Calculated properties

DFT (r2SCAN) predicts that PuPm₃Na₄S₈ (R-3m) has a heat of formation of -2.1 eV atom⁻¹.